At the DFT (r2SCAN) level, orthorhombic lithium europium chloride (LiEuCl3) in Pnma, No. 62 shows a volume of the unit cell (Z = 4) of 433.4 Å³.

At the DFT (r2SCAN) level, tetragonal intermetallic YNi4Zn8 in I4/mmm, No. 139 shows a cell volume V (26 atoms) of 356.7 Å³.

At the DFT (r2SCAN) level, orthorhombic KSeF5 in Pnma, No. 62 shows a unit cell volume (28 atoms) of 431.8 Å³.

At the hybrid DFT (HSE06) level, trigonal lanthanum tin germanide (LaSn2Ge2) in P-3m1, No. 164 shows a unit cell volume of 133.5 Å³ and a number of atoms in the cell of 5.

At the hybrid DFT (HSE06) level, tetragonal CrGeSbO6 in P-421m, No. 113 shows a unit cell volume (Z = 2) of 185.9 Å³.

At the DFT (r2SCAN) level, Cu2HgSiTe3S in Pc shows a cell volume V (Z = 2) of 412.8 Å³.

At the r2SCAN+rVV10 level, half-Heusler MgAuSn shows a unit cell volume (12 atoms) of 263.8 Å³.

At the r2SCAN-L level, Ag4Au4Ga2Sb in C2/m shows a cell volume V of 410.2 Å³ and a number of atoms in the cell of 22.

At the DFT (r2SCAN) level, tetragonal intermetallic Y2AuZn7 in P-4m2, No. 115 shows a cell volume (10 atoms) of 180.2 Å³.

According to r2SCAN+rVV10, rhombohedral GeAs2Te4 in R-3m, No. 166 has a unit cell volume (hexagonal axes) of 582.1 Å³ and a number of atoms in the cell of 21.

At the PET-OMat-S (machine-learned potential) level, Mg2CoZn2Hg in C2/m shows a cell volume V of 202.7 Å³, a number of atoms in the cell of 12 and a volume per atom of 16.89 Å³.

At the hybrid DFT (HSE06) level, tetragonal Zn4TeSe3 in I-42m, No. 121 shows a unit cell volume (16 atoms) of 392.6 Å³.

At the DFT (r2SCAN) level, monoclinic potassium strontium platinum oxide (KSrPtO3) in C2/m, No. 12 shows a volume of the conventional unit cell (Z = 4) of 386.4 Å³.

According to DFT-PBEsol, cubic titanium platinum tin silicide (Ti4Pt4Sn3Si) in P-43m, No. 215 has a unit cell volume of 224.3 Å³, a number of formula units Z of 1 and a volume per atom of 18.69 Å³.

At the r2SCAN+U+rVV10 level, monoclinic manganese tungsten bromide (Mn3W2Br12) in P2/m, No. 10 shows a unit cell volume of 474.6 Å³, a number of atoms in the cell of 17 and a volume per atom of 27.92 Å³.

At the GFN1-xTB (tight binding) level, Al6SbAs4P in Cm shows a unit cell volume of 529.8 Å³ and a number of atoms in the cell of 24.

At the DFT (r2SCAN) level, rhombohedral Cd7Te6S in R3m, No. 160 shows a unit cell volume (hexagonal axes, Z = 3) of 1418 Å³ and a volume per atom of 33.75 Å³.

At the DFT-PBEsol level, hexagonal titanium vanadium nitride (Ti2V3N5) in P-6m2, No. 187 shows a cell volume V (Z = 1) of 87.85 Å³.

At the PET-MAD-S 1.6+D3(BJ) (machine-learned potential) level, orthorhombic SrIn2S2Se2 in Cccm, No. 66 shows a unit cell volume (Z = 4) of 762.0 Å³.

According to PET-OMAD-S (machine-learned potential), Sr2NI in R-3m has a volume of the conventional unit cell (hexagonal axes) of 312.3 Å³ and a number of formula units Z of 3.

At the rev-vdW-DF2 level, hexagonal BAs in P63/mmc, No. 194 shows a cell volume V (4 atoms) of 72.96 Å³ and a volume per atom of 18.24 Å³.

At the DFT (r2SCAN) level, orthorhombic scandium zinc sulfide (Sc3ZnS) in Cmcm, No. 63 shows a unit-cell volume of 400.7 Å³ and a number of atoms in the cell of 20.

At the DFT-PBEsol level, orthorhombic Sn2PbSiO8 in Cmmm, No. 65 shows a unit cell volume (24 atoms) of 274.1 Å³.

According to MACE-MPA-0+D3(BJ) (machine-learned potential), orthorhombic intermetallic HfZr2Pt4Bi4 in Fmm2, No. 42 has a unit cell volume of 1073 Å³, a number of atoms in the cell of 44 and a volume per atom of 24.39 Å³.